Formula; Symmetry; Theory; Result
Al₃B₃As₄Sb₂; P3m1, No. 156; r²SCAN+SOC; volume of the unit cell (Z = 1) 239.9 Å³
LaTiO₃; R3̄c, No. 167; PBEsol; volume of the unit cell (hexagonal axes, 30 atoms) 359.7 Å³
LaScAs; P4/nmm; r²SCAN+rVV10; volume of the unit cell (Z = 2) 148.8 Å³
CoSnO2; P63/mmc; PET-OMat-S (machine-learned potential); volume of the unit cell (Z = 2) 101.0 Å³
Ba₂SeS; P4/mmm, No. 123; MACE-MPA-0+D3(BJ) (machine-learned potential); "volume of the unit cell 137.6 Å³; number of formula units Z 1; volume per atom 34.41 Å³"
At2Br5Cl; Cm; rVV10; "volume of the unit cell (16 atoms) 552.6 Å³; volume per atom 34.54 Å³"
Ca₂LuAu₇P₃; I4̄m2, No. 119; r2SCAN; volume of the unit cell (26 atoms) 515.0 Å³
Ba5SnCl5; C2/m; r²SCAN+rVV10; "volume of the unit cell (Z = 2) 826.5 Å³; volume per atom 37.57 Å³"